D022 Pt3V, biaxially strained by +1% in the (100) plane by PBEsol+DMFT → Sommerfeld coefficient γ 17.604 mJ/(mol K²)
CTaTiZn in R3m by PBEsol+DMFT → Sommerfeld coefficient γ 7.280 mJ/(mol K²)
CN3Ti2V2 in Cmmm by PBEsol+DMFT → Sommerfeld coefficient γ 15.488 mJ/(mol K²)
Ni3AgSn2Sb in Cm by PBEsol+DMFT → Sommerfeld coefficient γ 9.177 mJ/(mol K²)
L21 CuNi2Sn by PBEsol+DMFT → Sommerfeld coefficient γ 5.824 mJ/(mol K²)
IrS2Ti6 in P-62m by PBEsol+DMFT → Sommerfeld coefficient γ 15.903 mJ/(mol K²)
CuSnZn2O4 in Imm2, at 8 GPa by PBEsol+DMFT (remark: doubtful: the run may have ended in a false, metastable or unconverged electronic or spin state) → Sommerfeld coefficient γ 3.672 mJ/(mol K²)
CN3TiV3 in Pm-3m by PBEsol+DMFT → Sommerfeld coefficient γ 20.176 mJ/(mol K²)